* C15H12Br2N2O3 [Cc], Cl on O's site, site 4a at 0.22 0.09 0.71, in equilibrium with the phases into which the crystal would decompose: r2SCAN+rVV10 with HSE06 band edges E_form at the VBM (q = +1) 0.05 eV, E_form at the VBM (q = 0) 1.76 eV, E_form at the VBM (q = -1) 4.90 eV
* Cd4ZnS5 [#160], Cd on the Zn site: DD-RSH-CAM (remark: further charges may be stable) (2+/0) transition level above the valence band 0.20 eV, (2+/0) transition level below the conduction band 2.58 eV